Simulation summary

r2SCAN with HSE06 band edges predicts that the Si(111)/La₅Si₃ interface, with interfacial Au (remark: this method failed its lab check) has an n-type barrier height of 0.43 eV and a p-type barrier height of 0.69 eV.